CuGeF$_{6}$ (P$\bar{1}$, no. 2), T/K = 600 by r²SCAN → wavenumber below which vibrational modes carry 50% of the heat current 70 cm^-1, wavenumber below which vibrational modes carry 90% of the heat current 371 cm^-1
Ce$_{2}$YNi$_{2}$Si$_{2}$ (R$\bar{3}$m, no. 166) by r²SCAN → formation energy -0.69 eV per atom
Cr3MnNi12 (P4/mmm) by r²SCAN → average Bader volume per Cr atom 9.7 Å^3, average Bader volume per Mn atom 10.0 Å^3, average Bader volume per Ni atom 11.4 Å^3
Cu$_{5}$SnSi (P4/mmm, no. 123) by r²SCAN → formation energy 0.03 eV per atom
YFeRhGe$_{2}$ (I$\bar{4}$m2, no. 119) by r²SCAN + spin-orbit coupling → magnetocrystalline anisotropy K 0.077 MJ/m³
La2MgPdO6 (R-3) by r²SCAN (remark: without LO-TO splitting) → top zone-centre optical mode 676 cm^-1
CsRb2BiBr6 (P21/c) by r²SCAN+rVV10 → principal component of the electric field gradient at the cesium site 5.51 ×10²¹ V/m², asymmetry parameter of the electric field gradient at Cs 0.79, Cs quadrupolar coupling constant C$_{Q}$ (absolute value) 0.457 MHz, highest nuclear quadrupole resonance frequency of cesium 0.091 MHz, principal component of the electric field gradient at the rubidium site 2.80 ×10²¹ V/m², asymmetry parameter of the electric field gradient at Rb 0.45
CsKBiO$_{3}$ (C2/c, no. 15) by r²SCAN → interband part of Im ε(ω) at a photon energy of 3 eV 1.2, interband part of Im ε(ω) at a photon energy of 5 eV 2.7